Q: What does PBEsol+DMFT give for monoclinic Na2AlNiO4 in P2/m (remark: not the ground state)?
A: The electronic heat capacity coefficient γ is 44.528 mJ/(mol K²).

Task: estimate the PBEsol+DMFT result for orthorhombic VFeRhPt in Pmmm (+1% strain applied along the [001] axis).
Answer: electronic heat capacity coefficient γ 33.548 mJ/(mol K²)

Q: What does PBEsol+DMFT give for orthorhombic MoPt2Co in Cmcm?
A: The electronic heat capacity coefficient γ is 18.792 mJ/(mol K²).

Task: estimate the PBEsol+DMFT result for orthorhombic WCo5 in Cmmm.
Answer: electronic heat capacity coefficient γ 43.926 mJ/(mol K²)

Q: What does PBEsol+DMFT give for trigonal Co3NiGa2 in P-3m1?
A: The electronic heat capacity coefficient γ is 48.126 mJ/(mol K²).

Task: estimate the PBEsol+DMFT result for tetragonal Ti3Cu4 in I4/mmm (-1% strain applied along the [001] axis).
Answer: electronic heat capacity coefficient γ 15.400 mJ/(mol K²)

Q: What does PBEsol+DMFT give for tetragonal YFe2GeSi in I4mm?
A: The electronic heat capacity coefficient γ is 16.910 mJ/(mol K²).

Q: What does PBEsol+DMFT give for SrTiH4 in R-3m?
A: The electronic heat capacity coefficient γ is 7.740 mJ/(mol K²).

Task: estimate the PBEsol+DMFT result for monoclinic Ir5Mn in Pm (4 GPa).
Answer: electronic heat capacity coefficient γ 26.226 mJ/(mol K²)

Q: What does PBEsol+DMFT give for cubic ZrV4W in F-43m (6 GPa)?
A: The electronic heat capacity coefficient γ is 29.958 mJ/(mol K²).

Task: estimate the PBEsol+DMFT result for tetragonal Ni3Cu in I4/mmm.
Answer: electronic heat capacity coefficient γ 48.12 mJ/(mol K²)

Q: What does PBEsol+DMFT give for tetragonal TaVTi4Ga2 in I4/mmm?
A: The electronic heat capacity coefficient γ is 57.088 mJ/(mol K²).